Computed values

[an estimate of Eu²⁺'s light (r2SCAN+U ΔSCF and a learned potential's force constants)] cubic perovskite MgRbF3 (space group Pm-3m, cubic): estimated FWHM of the Eu²⁺ emission band at 300 K = 124 meV